Calculated properties

- monoclinic RuHBrCl6 [C2]: r²SCAN+rVV10 mean Bader atomic volume of ruthenium 12.5 Å3, mean Bader atomic volume of hydrogen 2.5 Å3, mean Bader atomic volume of bromine 33.4 Å3, mean Bader atomic volume of chlorine 27.3 Å3
- tetragonal AlIr5Zr2B2 [P4/mbm]: r²SCAN mean Bader atomic volume of zirconium 11.7 Å3, mean Bader atomic volume of iridium 19.0 Å3, mean Bader atomic volume of aluminum 5.1 Å3, mean Bader atomic volume of boron 6.9 Å3